Simulation summary

HISS gives a film, in (001) orientation, of PdRh4 (parent-cubic {110} orientation, thickness of about 14 Å, with replacement of the outermost rhodium by platinum) a work function of 5.45 eV.

r²SCAN gives La8Au2In (C2/m) a mean La Bader volume of 31.1 Å³, a mean Au Bader volume of 37.3 Å³ and a mean In Bader volume of 42.8 Å³.

r²SCAN+U predicts that monoclinic NpZnPb2O6 (P2_1/c) has a lead 6s occupation number per atom of 1.9, a VBM-referenced center of mass of the occupied Pb 6s partial DOS of -5.78 eV, a lead 6p occupation number per atom of 0.8, a VBM-referenced center of mass of the occupied Pb 6p partial DOS of -3.40 eV, a zinc 3d occupation number per atom of 9.9 and a VBM-referenced center of mass of the occupied Zn 3d partial DOS of -4.89 eV.

r²SCAN+U gives hexagonal AlSc2Cu3O6 (P6_3/mcm) a volume per atom of 11.8 Å^3/atom.

r²SCAN predicts that tetragonal Mg3BeSe4 (I-42m) has a lowest q = 0 optical phonon frequency ν_opt (minus sign if imaginary) of 91.31 1/cm.

r²SCAN+U predicts that kotoite-type nickel orthoborate (T/K = 300) has a lattice thermal conductivity of 12 W m-1 K-1, an isotopically pure lattice thermal conductivity of 12 W m-1 K-1, a lattice thermal conductivity κL for 100 nm grains of 7.1 W m-1 K-1, a lattice contribution to the thermal diffusivity of 4.1 mm²/s, an isochoric heat capacity per unit volume of 2.95 MJ/(m³ K) and a heat-capacity-weighted anharmonic linewidth (% of frequency) of 1.3.

PBE0-1/3 predicts that rhombohedral Li4NaNBr2 (R-3m) has a bulk modulus B of 35 GPa.

PBEsol+DMFT at 600 K, paramagnetic predicts that monoclinic RuCdBa2O6 (C2/m) has a mass renormalisation factor within DMFT of 2.13, an electronic specific heat coefficient γ per formula unit from dynamical mean-field theory of 63.0 mJ/(mol K²), a DMFT instantaneous local magnetic moment of 2.091 μ_B, a long-time local moment from DMFT of 1.42 μ_B and a band gap of the paramagnetic state from DMFT of 0.0 eV.

r²SCAN+rVV10 gives glassy SiAlOxNy (Si:Al = 65:35, O:N = 47:53) (remark: a learned potential made the glass) an ε∞ of 3.32 and a static dielectric constant of 8.07.

HSE gives CuAgZn2 (Fm-3m) a lowest q = 0 optical phonon frequency ν_opt (minus sign if imaginary) of 114.6 1/cm.

r²SCAN+U gives MgMn2Ge4O12 (C2) a valence-band effective DOS at room temperature of 3.9e+20 per cm³, an energy offset ΔE to the next same-spin valence band of 0.39 eV and a magnitude of the VBM offset between spin channels of 1.25 eV.

GGA-PBEsol gives monoclinic Ni5Co2Ru2 (C2/m) (at the lattice parameters of Fe2Co2Ni5) an average DOS within approximately ±0.2 eV of the Fermi level of 1.384 states/eV per atom, a degree of spin polarisation around EF of -7.62 % and a largest atomic spin magnetic moment of 1.076 μ_B.

HSE06 + SOC gives Sr3Bi2 (R-3) an undoped thermopower S at room temperature with relaxation time inversely proportional to the DOS of 14 μV K⁻¹, an undoped thermopower S at 600 K with relaxation time inversely proportional to the DOS of 19 μV K⁻¹ and an undoped thermopower S at 900 K with relaxation time inversely proportional to the DOS of 52 μV K⁻¹.

r²SCAN+rVV10 with HSE06 band edges predicts that the ZnGeP2(110) (I-42d)/CuAlSe2(110) (I-42d) heterointerface (remark: not checked against measurements) has a valence band discontinuity ΔEv (positive if higher in ZnGeP2) of 0.33 eV and a conduction band discontinuity ΔEc (positive if higher in ZnGeP2) of -0.12 eV.

r²SCAN gives tetragonal Pt5Pd4Mg4 (I4/m) a free-carrier plasma frequency of 3.86 eV, a root-mean-square Fermi velocity of 4.20 ×10⁵ m/s, a ρ0λ product of 15.1 ×10⁻¹⁶ Ω m², a minimum plasma frequency of 3.74 eV, a largest principal value of ωp of 3.92 eV and a ρλ product along the best axis of 14.7 ×10⁻¹⁶ Ω m².

r²SCAN+rVV10 gives monoclinic C13H16O2 (C2) a computed bandgap energy of 3.89 eV.